First-principles data

PBEsol run on Y2PtAl (Amm2) finished: unit cell volume (Z = 2) = 181.1 Å³
r²SCAN run on Ba3Pd2P4 (C2/m) finished: volume of the unit cell (Z = 2) = 432.1 Å³, volume per atom = 24.00 Å³